DFT results

We ran r2SCAN on triclinic Zr7Ta8MoC16 in P-1 and found that its energy of formation is -0.8 eV per atom.